{"compound": "LiRaF3", "space_group": "P4/nmm", "method": "HSE06, of the electrons alone, at long wavelengths", "n_max − n_min": 0.016, "n": 1.530}
{"compound": "IrI₃", "space_group": "C2/m", "method": "r2SCAN, of the electrons alone", "n_max − n_min": 0.439, "n": 2.641}
{"compound": "PbTl₂SiTe₄", "space_group": "I-42m", "method": "r2SCAN, of the electrons alone", "n_max − n_min": 0.377, "n": 3.438}
{"compound": "SnSc₂Se₄", "space_group": "Pnma", "method": "r2SCAN, of the electrons alone, at long wavelengths", "n_max − n_min": 0.080, "n": 3.246}
{"compound": "Hf₂Lu₃Cs₃S₁₀", "space_group": "Cm", "method": "r2SCAN, of the electrons alone, at long wavelengths", "n_max − n_min": 0.385, "n": 2.177}
{"compound": "hexagonal LaBr₃", "method": "r2SCAN, of the electrons alone", "n_max − n_min": 0.091, "n": 2.049, "experimental value": "LaBr3 (P63/m): refractive index = 2.05 (Ce-doped)"}
{"compound": "LiScMg2Sn2", "space_group": "P-4m2", "method": "r2SCAN, of the electrons alone, at long wavelengths", "n_max − n_min": 0.106, "n": 3.640}
{"compound": "TaO₄Cl", "space_group": "P2₁", "method": "r2SCAN, of the electrons alone, at long wavelengths", "n_max − n_min": 0.346, "n": 2.063}
{"compound": "WO₂F₂", "space_group": "Fmm2", "method": "r2SCAN, of the electrons alone", "n_max − n_min": 0.412, "n": 1.932}
{"compound": "alpha-HfNI", "method": "r2SCAN, of the electrons alone", "n_max − n_min": 0.482, "n": 2.357}
{"compound": "TaO2Br", "space_group": "Cmcm", "method": "r2SCAN, of the electrons alone, at long wavelengths", "n_max − n_min": 0.277, "n": 2.261}